First-principles data

Within r2SCAN meta-GGA, Ca6PdPt5 [Cmmm] is found to have a reflectance (450 nm) of 61 %, a reflectance (550 nm) of 70 %, a reflectance (633 nm) of 75 % and a reflectance (650 nm) of 75 %. Ta6Nb5Pt [Immm] was studied in r2SCAN meta-GGA, where its reflectance (450 nm) equals 53 %, its reflectance (550 nm) equals 57 %, its reflectance (633 nm) equals 63 % and its reflectance (650 nm) equals 64 %. Zr [P63/mmc] was studied in r2SCAN meta-GGA, where its reflectance (450 nm) equals 56 %, its reflectance (550 nm) equals 55 %, its reflectance (633 nm) equals 57 % and its reflectance (650 nm) equals 58 %. YMgNi2Ga2 [P-3m1] was studied in r2SCAN meta-GGA, where its reflectance (450 nm) equals 44 %, its reflectance (550 nm) equals 54 %, its reflectance (633 nm) equals 61 % and its reflectance (650 nm) equals 62 %. Within r2SCAN meta-GGA, Hf3Zr2NbN6 [C2/m] is found to have a reflectance (450 nm) of 73 %, a reflectance (550 nm) of 82 %, a reflectance (633 nm) of 85 % and a reflectance (650 nm) of 85 %. Within r2SCAN meta-GGA, La2Ni4GaP3 [P-4m2] is found to have a reflectance (450 nm) of 41 %, a reflectance (550 nm) of 44 %, a reflectance (633 nm) of 38 % and a reflectance (650 nm) of 38 %. La2Pt2Zn3 [C2/m] was studied in r2SCAN meta-GGA, where its reflectance (450 nm) equals 50 %, its reflectance (550 nm) equals 55 %, its reflectance (633 nm) equals 58 % and its reflectance (650 nm) equals 58 %. Within r2SCAN meta-GGA, Sc2PTe [R3m] is found to have a reflectance (450 nm) of 40 %, a reflectance (550 nm) of 38 %, a reflectance (633 nm) of 37 % and a reflectance (650 nm) of 39 %. Within r2SCAN meta-GGA, NbNiCu [Immm] is found to have a reflectance (450 nm) of 65 %, a reflectance (550 nm) of 59 %, a reflectance (633 nm) of 53 % and a reflectance (650 nm) of 53 %. Ca2Ni2Al [C2/c] was studied in r2SCAN meta-GGA, where its reflectance (450 nm) equals 52 %, its reflectance (550 nm) equals 59 %, its reflectance (633 nm) equals 62 % and its reflectance (650 nm) equals 63 %. Within r2SCAN meta-GGA, FeCoB2 [Pmn2_1] is found to have a reflectance (450 nm) of 48 %, a reflectance (550 nm) of 55 %, a reflectance (633 nm) of 57 % and a reflectance (650 nm) of 57 %. Ni9InGa2 [P4/mmm] was studied in r2SCAN meta-GGA, where its reflectance (450 nm) equals 57 %, its reflectance (550 nm) equals 69 %, its reflectance (633 nm) equals 68 % and its reflectance (650 nm) equals 68 %. Sr2PdPt3Sb4 [P-4m2] was studied in r2SCAN meta-GGA, where its reflectance (450 nm) equals 34 %, its reflectance (550 nm) equals 43 %, its reflectance (633 nm) equals 53 % and its reflectance (650 nm) equals 55 %. Within r2SCAN meta-GGA, MgAg2Sb [I4/mmm] is found to have a reflectance (450 nm) of 54 %, a reflectance (550 nm) of 53 %, a reflectance (633 nm) of 59 % and a reflectance (650 nm) of 60 %. Within r2SCAN meta-GGA, ZrMnFeP2 [I-4m2] is found to have a reflectance (450 nm) of 41 %, a reflectance (550 nm) of 42 %, a reflectance (633 nm) of 43 % and a reflectance (650 nm) of 43 %. Within r2SCAN meta-GGA, Sc2NiIr3Si4 [P-4m2] is found to have a reflectance (450 nm) of 43 %, a reflectance (550 nm) of 46 %, a reflectance (633 nm) of 56 % and a reflectance (650 nm) of 57 %.